r2SCAN+rVV10, harmonic gives ordered PrB2O4I0.5Cl0.5 (space group P1) an ω_upper/ω_lower of the lowest phonon gap (r2SCAN, 1 if none) of 1.07, a zero-point energy E_ZP from r2SCAN phonons of 97.6 meV/atom and a DFT (r2SCAN) vibrational entropy at T = 298 K of 153.6 J/(mol K). PBEsol+DMFT predicts that TaMo2B2 (space group P4/mbm) has a linear specific heat coefficient γ of 6.810 mJ/(mol K²).